Calculated properties

compound; symmetry; functional; remark; result
FInSe; C2/m, No. 12; r2SCAN+rVV10; -; "elastic constant (C11) 32.6 GPa; elastic constant (C12) 12.0 GPa; elastic constant (C13) 26.0 GPa; elastic constant (C22) 100 GPa; elastic constant (C23) 33.7 GPa; elastic constant (C33) 87.7 GPa"
AsBa2Ge3Pd4; P-4m2, No. 115; r²SCAN; -; "elastic constant (C11) 134 GPa; elastic constant (C12) 46.0 GPa; elastic constant (C13) 65.1 GPa; elastic constant (C33) 93.5 GPa; elastic constant (C44) 35.1 GPa; elastic constant (C66) 18.1 GPa"
KLiS; P4/nmm, No. 129; r²SCAN; -; "elastic constant (C11) 61.7 GPa; elastic constant (C12) 12.8 GPa; elastic constant (C13) 20.1 GPa; elastic constant (C33) 47.1 GPa; elastic constant (C44) 15.4 GPa; elastic constant (C66) 28.9 GPa"
La2NiO6Sn; P21/c, No. 14; r2SCAN+U; -; "elastic constant (C11) 262 GPa; elastic constant (C12) 123 GPa; elastic constant (C13) 121 GPa; elastic constant (C22) 217 GPa; elastic constant (C23) 110 GPa; elastic constant (C33) 247 GPa"
Co2FeAl; P4/mmm; r²SCAN; -; "elastic constant (C11) 383 GPa; elastic constant (C12) 71.2 GPa; elastic constant (C13) 152 GPa; elastic constant (C33) 305 GPa; elastic constant (C44) 167 GPa; elastic constant (C66) 78.7 GPa"
Br10IrTb6; P-1, No. 2; r2SCAN+rVV10; -; "elastic constant (C45) 3.7 GPa; elastic constant (C46) -1.7 GPa; elastic constant (C56) -0.6 GPa"
C5H7BClNO2; Pc, No. 7; r2SCAN+rVV10; -; "elastic constant (C11) 31.3 GPa; elastic constant (C12) 18.1 GPa; elastic constant (C13) 12.6 GPa; elastic constant (C22) 29.4 GPa; elastic constant (C23) 6.3 GPa; elastic constant (C33) 24.6 GPa"
Ba3N4W; Pbca, No. 61; r²SCAN; -; "elastic constant (C44) 14.9 GPa; elastic constant (C55) 28.2 GPa; elastic constant (C66) 14.4 GPa"
VFe5; P4/mmm; r²SCAN; -; "elastic constant (C11) 236 GPa; elastic constant (C12) 113 GPa; elastic constant (C13) 116 GPa; elastic constant (C33) 244 GPa; elastic constant (C44) 97.0 GPa; elastic constant (C66) 104 GPa"
Ga4Sr3Zn4; Immm, No. 71; r²SCAN; -; "elastic constant (C44) 34.4 GPa; elastic constant (C55) 35.0 GPa; elastic constant (C66) 29.6 GPa"
ZnNi2IrO6; R3; r2SCAN+U; -; "elastic constant (C11) 278 GPa; elastic constant (C12) 140 GPa; elastic constant (C13) 115 GPa; elastic constant (C33) 245 GPa; elastic constant (C44) 57.7 GPa; elastic constant (C14) 18.4 GPa"
AlS5Y6; C2/m, No. 12; r²SCAN; -; "elastic constant (C11) 151 GPa; elastic constant (C12) 42.6 GPa; elastic constant (C13) 58.7 GPa; elastic constant (C22) 151 GPa; elastic constant (C23) 59.3 GPa; elastic constant (C33) 133 GPa"
farringtonite magnesium orthophosphate; -; r²SCAN; -; "elastic constant (C11) 208 GPa; elastic constant (C12) 59.7 GPa; elastic constant (C13) 65.4 GPa; elastic constant (C22) 139 GPa; elastic constant (C23) 33.1 GPa; elastic constant (C33) 121 GPa"
LaMg2N4Nb; Pmn21, No. 31; r²SCAN; -; "elastic constant (C44) 41.8 GPa; elastic constant (C55) 62.2 GPa; elastic constant (C66) 53.2 GPa"
CuPt2Zn3; P-3m1, No. 164; r²SCAN; elastically unstable; "elastic constant (C11) 251 GPa; elastic constant (C12) 152 GPa; elastic constant (C13) 114 GPa; elastic constant (C33) 290 GPa; elastic constant (C44) 22.4 GPa; elastic constant (C14) 45.8 GPa"
AgSn2; I4/mcm, No. 140; r²SCAN; -; "elastic constant (C11) 88.0 GPa; elastic constant (C12) 54.2 GPa; elastic constant (C13) 53.0 GPa; elastic constant (C33) 83.1 GPa; elastic constant (C44) 6.3 GPa; elastic constant (C66) 14.0 GPa"